formula & space group & case & theory & remark & result \\
\hline
amorphous Fe83B10Ni7 & - & - & DFT (r2SCAN) & a learned potential made the glass & vibrational entropy at 300 K 3.31 k_B per atom; zero-point energy 42.4 meV/atom \\
HfNbSi & Ima2 & - & PBEsol+DMFT & - & electronic heat capacity coefficient γ 4.647 mJ/(mol K²) \\
stoichiometric Au9In4 & - & - & DFT (r2SCAN) & - & volume change on forming from the elements -6.54 %; heat of formation -188 kJ/mol; energy above competing phases 29 kJ/mol; Young's modulus 58.1 GPa; bulk modulus 113 GPa; shear modulus 21 GPa \\
hexagonal Mn3YB2 & P6/mmm, no. 191 & - & DFT (r2SCAN) & - & energy above hull 59 meV/atom; cohesive energy 4.68 eV/atom; states at Fermi level 0.58 per eV per atom; unenhanced Sommerfeld coefficient 8.16 mJ/(mol K²); density 6.20 g/cm³ \\
Ni2ZrSnO6 & R3 & - & r2SCAN+U & - & vibrational entropy (50 K) 7 J/(mol K); vibrational entropy (100 K) 37 J/(mol K); vibrational entropy (200 K) 113 J/(mol K); vibrational entropy (298 K) 182 J/(mol K); vibrational entropy (600 K) 333 J/(mol K); vibrational entropy (1000 K) 455 J/(mol K) \\
tetragonal PtNi2Ta & I-4m2, no. 119 & - & DFT (r2SCAN) & - & energy above hull 0.0 meV/atom; cohesive energy 6.27 eV/atom; states at Fermi level 0.41 per eV per atom; unenhanced Sommerfeld coefficient 3.84 mJ/(mol K²); density 15.41 g/cm³; formation energy with spin-orbit coupling -0.539 eV/atom \\
La3Ni4Cu2 & C2/m & - & DFT (r2SCAN) & - & energy above hull 23 meV/atom; cohesive energy 4.47 eV/atom; states at Fermi level 0.64 per eV per atom; unenhanced Sommerfeld coefficient 13.68 mJ/(mol K²); density 7.34 g/cm³ \\
CaVOS2 & C2/m & - & DFT (r2SCAN) & - & vibrational entropy (50 K) 8.0 J/(mol K); vibrational entropy (100 K) 33.0 J/(mol K); vibrational entropy (200 K) 86.0 J/(mol K); vibrational entropy (298 K) 127.0 J/(mol K); vibrational entropy (600 K) 207.5 J/(mol K); vibrational entropy (1000 K) 270.0 J/(mol K) \\
L10 AuPd & P4/mmm & - & PBEsol+DMFT & - & electronic heat capacity coefficient γ 2.680 mJ/(mol K²) \\
trigonal Mn2AgI6 & P-31m, no. 162 & - & r2SCAN+U+rVV10 & - & energy above hull 66 meV/atom; states at Fermi level 0.53 per eV per atom; unenhanced Sommerfeld coefficient 11.25 mJ/(mol K²); density 5.50 g/cm³; formation energy with spin-orbit coupling -0.552 eV/atom \\
orthorhombic Co2LaSbAs & Fmm2, no. 42 & - & PBEsol+DMFT & - & electronic heat capacity coefficient γ 42.180 mJ/(mol K²) \\
monoclinic Ag5Cu2 & C2/m, no. 12 & - & DFT (r2SCAN) & - & energy above hull 64 meV/atom; cohesive energy 3.10 eV/atom; states at Fermi level 0.27 per eV per atom; unenhanced Sommerfeld coefficient 4.55 mJ/(mol K²); density 10.11 g/cm³ \\
monoclinic AuYBaTe3 & P2_1/m, no. 11 & - & r2SCAN+rVV10 & - & vibrational entropy (50 K) 72.0 J/(mol K); vibrational entropy (100 K) 147.6 J/(mol K); vibrational entropy (200 K) 242.4 J/(mol K); vibrational entropy (298 K) 300.0 J/(mol K); vibrational entropy (600 K) 403.8 J/(mol K); vibrational entropy (1000 K) 480.0 J/(mol K) \\
ScNbC2 & R-3m & - & PBEsol+DMFT & - & electronic heat capacity coefficient γ 1.460 mJ/(mol K²) \\
orthorhombic La6Ge2Bi & Immm, no. 71 & - & DFT (r2SCAN) & - & energy above hull 94 meV/atom; cohesive energy 4.47 eV/atom; states at Fermi level 0.72 per eV per atom; unenhanced Sommerfeld coefficient 15.21 mJ/(mol K²); density 6.87 g/cm³; formation energy with spin-orbit coupling -0.724 eV/atom \\
Hf4TaFe5 & P4/mmm & - & DFT (r2SCAN) & - & energy above hull 77 meV/atom; cohesive energy 5.79 eV/atom; states at Fermi level 0.41 per eV per atom; unenhanced Sommerfeld coefficient 9.6 mJ/(mol K²); density 12.82 g/cm³; formation energy with spin-orbit coupling -0.129 eV/atom \\
rhombohedral AuAgMgSr & R3m, no. 160 & - & DFT (r2SCAN) & - & energy above hull 38 meV/atom; cohesive energy 2.93 eV/atom; states at Fermi level 0.43 per eV per atom; unenhanced Sommerfeld coefficient 4.04 mJ/(mol K²); density 6.81 g/cm³; formation energy with spin-orbit coupling -0.490 eV/atom \\
monoclinic Zn2Au6Pd & C2/m, no. 12 & - & DFT (r2SCAN) & - & energy above hull 21 meV/atom; cohesive energy 3.25 eV/atom; states at Fermi level 0.26 per eV per atom; unenhanced Sommerfeld coefficient 5.40 mJ/(mol K²); density 15.89 g/cm³; formation energy with spin-orbit coupling -0.188 eV/atom \\
stoichiometric PdSn2 & - & - & DFT (r2SCAN) & - & volume change on forming from the elements -6.52 %; heat of formation -121.5 kJ/mol; energy above competing phases -7.2 kJ/mol \\
monoclinic FeCaF5 & P2_1/c, no. 14 & - & r2SCAN+U & - & vibrational entropy (50 K) 14.0 J/(mol K); vibrational entropy (100 K) 49.0 J/(mol K); vibrational entropy (200 K) 119.7 J/(mol K); vibrational entropy (298 K) 174.3 J/(mol K); vibrational entropy (600 K) 285.6 J/(mol K); vibrational entropy (1000 K) 372.4 J/(mol K) \\
hexagonal ZnMnMg14 & P-6m2, no. 187 & - & DFT (r2SCAN) & - & energy above hull 42 meV/atom; cohesive energy 1.77 eV/atom; states at Fermi level 0.40 per eV per atom; unenhanced Sommerfeld coefficient 15.0 mJ/(mol K²); density 2.24 g/cm³ \\
tetragonal Pd4Mg3Si & I4/mmm, no. 139 & - & DFT (r2SCAN) & - & energy above hull 22 meV/atom; cohesive energy 3.95 eV/atom; states at Fermi level 0.39 per eV per atom; unenhanced Sommerfeld coefficient 7.36 mJ/(mol K²); density 7.26 g/cm³ \\
tetragonal Fe2SrC2 & I4/mmm, no. 139 & - & DFT (r2SCAN) & - & energy above hull 142 meV/atom; cohesive energy 5.22 eV/atom; states at Fermi level 0.22 per eV per atom; unenhanced Sommerfeld coefficient 2.60 mJ/(mol K²); density 5.71 g/cm³ \\
ScCo4Zn & F-43m & +3% uniaxial strain along [111] & PBEsol+DMFT & - & electronic heat capacity coefficient γ 68.46 mJ/(mol K²) \\